Cs2UO2Cl4 (space group No. 12)
functional: r2SCAN+D4
unit cell volume (18 atoms): 524.2 Å³

SrSn (space group No. 63)
functional: DFT-r2SCAN
unit cell volume (8 atoms): 279.0 Å³

Mg2ZnCd2O5 (space group No. 44)
functional: DFT (LDA)
unit cell volume: 263.3 Å³
number of formula units Z: 2

IrB (space group I41md)
functional: DFT-PBEsol
unit cell volume (8 atoms): 83.84 Å³

Sm2O2S (space group P-3m1)
functional: MACE-MPA-0 (machine-learned potential)
unit cell volume: 89.83 Å³
number of atoms in the cell: 5

MgHfNi4 (space group F-43m)
functional: OFR2
unit cell volume: 307.2 Å³
number of formula units Z: 4

InBiO2 (space group P63/mmc)
functional: DFT (LDA)
unit cell volume: 131.7 Å³
number of formula units Z: 2

V3Pd6Zn2Cd (space group No. 65)
functional: DFT-PBEsol
unit cell volume (Z = 2): 339.8 Å³

CaMgBi2 (space group No. 129)
functional: SevenNet-0 (machine-learned potential)
unit cell volume: 241.2 Å³
number of formula units Z: 2

V3In (space group No. 223)
functional: DFT-HSE06
unit cell volume: 119.1 Å³
number of formula units Z: 2

HfTi2C3 (space group No. 156)
functional: rev-vdW-DF2
unit cell volume: 83.37 Å³
number of atoms in the cell: 6

Ni2AlFe (space group No. 123)
functional: PET-OMat-S (machine-learned potential)
unit cell volume: 46.75 Å³
number of formula units Z: 1